[r²SCAN] In₂La₂Ca in P4/mbm: energy above hull = 49 meV/atom, cohesive energy = 3.50 eV/atom, states at Fermi level = 0.74 per eV per atom, unenhanced Sommerfeld coefficient = 8.70 mJ/(mol K²), density = 5.38 g/cm³
[r²SCAN] SnNb₄GeC₂ in P6̄m2: energy above hull = 39 meV/atom, cohesive energy = 6.55 eV/atom, states at Fermi level = 0.49 per eV per atom, unenhanced Sommerfeld coefficient = 9.20 mJ/(mol K²), density = 8.06 g/cm³, formation energy with spin-orbit coupling = -0.539 eV/atom
[r2SCAN+U] WO₅P in P2₁2₁2₁: vibrational entropy (50 K) = 9.8 J/(mol K), vibrational entropy (100 K) = 31.5 J/(mol K), vibrational entropy (200 K) = 78.4 J/(mol K), vibrational entropy (298 K) = 119.7 J/(mol K), vibrational entropy (600 K) = 213.5 J/(mol K), vibrational entropy (1000 K) = 294.7 J/(mol K)
[r²SCAN] Ni₂Fe in C2/m: energy above hull = 62 meV/atom, cohesive energy = 4.72 eV/atom, states at Fermi level = 0.73 per eV per atom, unenhanced Sommerfeld coefficient = 5.13 mJ/(mol K²), density = 8.72 g/cm³ [measured: Ni2Fe (awaruite, Pm-3m): density = 8.1 g/cm³ (natural mineral, specific gravity, minor Co, S and SiO2)]
[PBEsol+DMFT] AlPdNb in I4mm, on the lattice of NbPdGa: electronic heat capacity coefficient γ = 2.679 mJ/(mol K²)
[r²SCAN] LaHg2Cd in Fm-3m: energy above hull = 0.0 meV/atom, cohesive energy = 2.00 eV/atom, states at Fermi level = 0.41 per eV per atom, unenhanced Sommerfeld coefficient = 3.88 mJ/(mol K²), density = 10.74 g/cm³, formation energy with spin-orbit coupling = -0.558 eV/atom
[PET-OMAD-S (machine-learned potential)] Hf₂ZrB₆ in P6/mmm: lowest optical phonon at the zone centre (negative if imaginary) = 164.1 cm⁻¹, mean linear thermal expansion coefficient at 300 K = 4.877 10⁻⁶/K, mean Grüneisen parameter at 300 K = 1.183, heat capacity at constant pressure at 300 K = 151.11 J/(mol K), entropy at 298.15 K = 129.06 J/(mol K)
[PBEsol+DMFT] Ti₂Ca₂As₂OCl₂ in I4/mmm, +1.5% biaxial strain in the (001) plane: electronic heat capacity coefficient γ = 18.045 mJ/(mol K²)